Simulation summary

Task: estimate the r2SCAN meta-GGA result for La5Ge2Te [I4/mcm].
Answer: magnetic moment on the germanium atom -0.04 μ_B

Q: What does r2SCAN meta-GGA give for Cu3S2 [R32]?
A: The magnetic moment on the copper atom is 0.17 μ_B and the magnetic moment on the sulfur atom is 0.14 μ_B.